Simulation summary

| formula | space group | theory | result |
|---|---|---|---|
| LaNi2Rh | R-3m | r2SCAN | energy above the convex hull 89 meV per atom; cohesive energy per atom 5.02 eV atom⁻¹; DOS at EF 0.56 per eV per atom; unrenormalised electronic heat capacity coefficient 5.28 mJ/(mol K²); crystal density 8.19 g cm⁻³ |
| cesium mercury iron chloride CsHgFe₂Cl₈ | C2 | r²SCAN+U+rVV10 | energy above the convex hull 95 meV per atom; DOS at EF 0.47 per eV per atom; unrenormalised electronic heat capacity coefficient 13.3 mJ/(mol K²); crystal density 3.47 g cm⁻³; formation energy per atom including spin-orbit coupling -1.175 eV atom⁻¹ |
| intermetallic Mg₅InSn₆ | Immm | r2SCAN | energy above the convex hull 122 meV per atom; cohesive energy per atom 2.58 eV atom⁻¹; DOS at EF 0.36 per eV per atom; unrenormalised electronic heat capacity coefficient 10.3 mJ/(mol K²); crystal density 5.46 g cm⁻³; formation energy per atom including spin-orbit coupling -0.039 eV atom⁻¹ |
| Zr₄Nb₂C₃Sb₃ | C2/c | r2SCAN | energy above the convex hull 51 meV per atom; cohesive energy per atom 6.28 eV atom⁻¹; DOS at EF 0.48 per eV per atom; unrenormalised electronic heat capacity coefficient 13.7 mJ/(mol K²); crystal density 7.62 g cm⁻³; formation energy per atom including spin-orbit coupling -0.767 eV atom⁻¹ |